DFT results

Measurements on Ba (Im-3m) find a linear thermal expansion coefficient of 18 10⁻⁶/K (350 K), a Grüneisen parameter of 0.86 (bcc), a heat capacity of 28 J/(mol K) (bcc, 298 K) and a standard entropy of 62.8 J/(mol K) (bcc, 298 K). With DFT (PBE), we obtain for bcc barium (Ba) a mean linear thermal expansion coefficient at 300 K of 22.29 10⁻⁶/K, a mean Grüneisen parameter at 300 K of 0.869, a heat capacity at constant pressure at 300 K of 26.22 J/(mol K) and an entropy at 298.15 K of 63.42 J/(mol K).
With PET-OMAD-S (machine-learned potential), we obtain for Pb3CdS4 (R-3m) a lowest optical phonon at the zone centre (negative if imaginary) of 39.70 cm⁻¹, a mean linear thermal expansion coefficient at 300 K of 21.02 10⁻⁶/K, a mean Grüneisen parameter at 300 K of 2.244, a heat capacity at constant pressure at 300 K of 201.28 J/(mol K) and an entropy at 298.15 K of 350.16 J/(mol K).
Calculations on trigonal Cd3Pd2 (P-3m1) with PET-OMAD-S (machine-learned potential) yield a lowest optical phonon at the zone centre (negative if imaginary) of 81.69 cm⁻¹, a mean linear thermal expansion coefficient at 300 K of 16.83 10⁻⁶/K, a mean Grüneisen parameter at 300 K of 2.408, a heat capacity at constant pressure at 300 K of 125.55 J/(mol K) and an entropy at 298.15 K of 216.40 J/(mol K).
Calculations on tetragonal Ga2BaPo4 (I422) with PBEsol, harmonic yield a top of the phonon spectrum by PBEsol of 200 cm⁻¹, a most imaginary phonon (negative, or 0 if there is none) by PBEsol of 0 cm⁻¹, a frequency of the lowest optical phonon at the zone's centre by PBEsol (negative if imaginary) of 16 cm⁻¹, a harmonic heat capacity at 298 K by PBEsol of 170.8 J/(mol K), a mean frequency of Ba's vibrations by PBEsol of 74 cm⁻¹ and a root-mean-square displacement of Ba along one axis at 298 K by PBEsol of 0.146 Å.
As measured, CdF2 (Fm-3m) at ambient pressure has a Grüneisen parameter of 2.45, a heat capacity of 66.9 J/(mol K) (298.15 K) and a standard entropy of 77.4 J/(mol K) (single crystal, 298 K). As measured, CdF2 (fluorite, Fm-3m) at ambient pressure has a linear thermal expansion coefficient of 19 10⁻⁶/K. Calculations on cubic cadmium fluoride (CdF2) (at 10 GPa) with DFT (PBEsol) yield a lowest optical phonon at the zone centre (negative if imaginary) of 274.5 cm⁻¹, a mean linear thermal expansion coefficient at 300 K of 10.71 10⁻⁶/K, a mean Grüneisen parameter at 300 K of 1.701, a heat capacity at constant pressure at 300 K of 66.03 J/(mol K) and an entropy at 298.15 K of 73.98 J/(mol K).
With a learned potential, harmonic, at constant volume, on a structure that the potential relaxed and DFT didn't, we obtain for tetragonal CdAgPd2 (I4/mmm) a harmonic heat capacity at 298 K by a learned potential of 96.0 J/(mol K).
With PBEsol, harmonic, we obtain for LuPaO4 (I41/amd) a ratio of the lowest phonon gap's upper edge to its lower (1 if there is no gap) by PBEsol of 1, a zero-point energy by PBEsol of 59.6 meV per atom, a vibrational entropy at 298 K by PBEsol of 128.4 J/(mol K) and a harmonic heat capacity at 298 K by PBEsol of 119.4 J/(mol K).
Calculations on layered LiRhO2 (R-3m) with PET-OMAD-S (machine-learned potential) yield a lowest optical phonon at the zone centre (negative if imaginary) of 166.5 cm⁻¹, a mean linear thermal expansion coefficient at 300 K of 14.02 10⁻⁶/K, a thermal expansion coefficient across the c axis at 300 K of 15.93 10⁻⁶/K, a thermal expansion coefficient along the c axis at 300 K of 10.22 10⁻⁶/K, a mean Grüneisen parameter at 300 K of 1.385 and a heat capacity at constant pressure at 300 K of 79.20 J/(mol K).